Calculated properties

r2SCAN with HSE06 band edges predicts that Eu on Nd's site in Nd(IO3)3 (space group P21/c) (in equilibrium with the phases into which the crystal would decompose) has a defect formation energy at mid-gap of 0.31 eV.

r2SCAN+rVV10 with HSE06 band edges predicts that the point defect Hᵢ in Ba₅Sb₄ (space group Cmce, no. 64) (under the most favorable growth conditions for the defect) has a defect formation energy at mid-gap of 1.15 eV.

r2SCAN with HSE06 band edges predicts that the point defect Ga_Cu in AgCuGa₂Se₄ (space group I4̄, no. 82) (under the most favorable growth conditions for the defect) (remark: further charges may be stable) has a defect formation energy at mid-gap of 0.80 eV.

r2SCAN with HSE06 band edges predicts that the point defect Ni_Pb in Pb₂B₂O₅ (space group P1, no. 1) (under growth conditions most conducive to the defect, on the 1a site at (0.75, 0.49, 0.17)) has a defect formation energy at mid-gap of 1.00 eV.

r2SCAN with HSE06 band edges gives the point defect Hᵢ in RhSbSe (space group P2₁3, no. 198) (under the most favorable growth conditions for the defect) a defect formation energy at mid-gap of 1.29 eV.

r2SCAN with HSE06 band edges predicts that the point defect V_Sc in MgScGaO₄ (space group Imma, no. 74) (under the most favorable growth conditions for the defect) has a defect formation energy at mid-gap of 3.37 eV.

r2SCAN with HSE06 band edges predicts that the point defect La_Y in rock-salt yttrium nitride (under the most favorable growth conditions for the defect) has a defect formation energy at mid-gap of 0.56 eV.

r2SCAN with HSE06 band edges predicts that the point defect Mg_Cu in wurtzstannite Cu₂HgGeS₄ (under the most favorable growth conditions for the defect) (remark: further charges may be stable) has a defect formation energy at mid-gap of 0.49 eV.

r2SCAN with HSE06 band edges gives the point defect B_C in 4H-silicon carbide (under growth conditions most conducive to the defect, on the 2a site at (0, 0, 0.19)) a defect formation energy at mid-gap of 1.32 eV.

r2SCAN with HSE06 band edges gives the point defect Be_In in indium gallium zinc oxide (ZnInGaO₄) (space group R3m, no. 160) (under the most favorable growth conditions for the defect) (remark: further charges may be stable) a defect formation energy at mid-gap of 3.10 eV.

r2SCAN with HSE06 band edges predicts that the point defect Liᵢ in Li₈Ta₂O₉ (space group P1̄, no. 2) (under the most favorable growth conditions for the defect) (remark: further charges may be stable) has a defect formation energy at mid-gap of -0.23 eV.

r2SCAN with HSE06 band edges gives the point defect Mg_Al in theta-alumina (4i, frac. coords. 0.34 0 0.18, growth conditions minimizing the defect's E_form) (remark: further charges may be stable) a defect formation energy at mid-gap of 0.04 eV.

r2SCAN with HSE06 band edges gives Si on Cu's site in Cu2SiSe3 (space group Cc) (site 4a at 0.01 0.25 0.5, in the growth that favours it most) (remark: further charges may be stable) a defect formation energy at mid-gap of 2.79 eV.

r2SCAN with HSE06 band edges gives the point defect Al_Mg in Mg₄Nb₂O₉ (space group P3̄c1, no. 165) (4d position, fractional coordinates 1/3, 2/3, 0.31, growth conditions that best promote this defect) (remark: further charges may be stable) a defect formation energy at mid-gap of -0.77 eV.

r2SCAN+rVV10 with HSE06 band edges gives the point defect Se_S in orthorhombic palladium disulfide (space group Pbca, no. 61) (under the most favorable growth conditions for the defect) a defect formation energy at mid-gap of 0.09 eV.

r2SCAN with HSE06 band edges predicts that the point defect V_Be in BeSiAsP (space group Cc, no. 9) (under the most favorable growth conditions for the defect) (remark: further charges may be stable) has a defect formation energy at mid-gap of 2.24 eV.